First-principles data

La4S2TeSeH4 (space group C2/m); LDA (remark: doubtful: it includes the strain energy of another functional's geometry); ΔHf -1.60 eV/atom
lanthanum copper oxyselenide (LaCuOSe) (space group P4/nmm); vdW-DF-cx; ΔHf -2.09 eV/atom
Ba2Sr6RhAu (space group Fm-3m); r2SCAN; ΔHf -0.26 eV/atom
Zn6SSe2Te3 (space group Amm2); LDA (remark: doubtful: it includes the strain energy of another functional's geometry); ΔHf -0.54 eV/atom
Cd4Hg3S6Se (space group R3m); r2SCAN; ΔHf -0.57 eV/atom
Al2SbP (space group I-42d); r2SCAN; ΔHf -0.47 eV/atom
VCr3S6 (space group R-3); GAM (remark: not the ground state); ΔHf -0.51 eV/atom
RbNaAl2(CN2)4 (space group P2_12_12); r2SCAN; ΔHf -0.57 eV/atom
polonium(IV) oxide (PoO2) (space group Pbca); HSE06; ΔHf -0.92 eV/atom; vs measured: PoO2 (Fm-3m): formation enthalpy -60 kcal/mol (298 K)
Ni2Cu2Zn3 (space group Cmmm); r2SCAN; ΔHf -0.11 eV/atom
Sc2NbB4 (space group Imm2); r²SCAN+rVV10; ΔHf -0.76 eV/atom
Ca4P2ClI (space group R-3m); PBEsol; ΔHf -1.60 eV/atom